{"compound": "Ti₄Ni₅Ga intermetallic", "space_group": "P4/mmm", "method": "PET-OMat-S (machine-learned potential)", "remark": "without LO-TO splitting", "highest zone-center phonon [cm⁻¹]": 284}
{"compound": "SnGeSi₄", "space_group": "P3m1", "system": "-1.6% uniaxial strain along [0001]", "method": "PET-MAD-S 1.6 (machine-learned potential)", "remark": "without LO-TO splitting", "highest zone-center phonon [cm⁻¹]": 507}
{"compound": "BaVO₂(AsO₄)", "space_group": "P2₁/c", "method": "r2SCAN", "remark": "without LO-TO splitting", "highest zone-center phonon [cm⁻¹]": 973}
{"compound": "Ba₂Zn₂SiIn", "space_group": "P6̄m2", "method": "HSE06", "remark": "without LO-TO splitting", "highest zone-center phonon [cm⁻¹]": 231}